## InAlPAs (Pmm2), +1.5% uniaxial strain along [001]
hybrid DFT (HSE06) results
softest optical mode frequency at q = 0 (negative if unstable): 51.82 cm^-1

## TiCs2TeO6 (Fm-3m, cubic)
DFT (PBEsol) results
softest optical mode frequency at q = 0 (negative if unstable): -134.1 cm^-1
threshold energy for strong absorption (10 per micrometer): 1.908 eV
spectral reflectance at 589 nm: 27.20 %
imaginary part of the refractive index at 589 nm: 0.601
birefringence (n_e − n_o): 0.000